First-principles data

When RuTa₃ [#63] is calculated with r²SCAN, the N(EF) is 0.46 per eV per atom.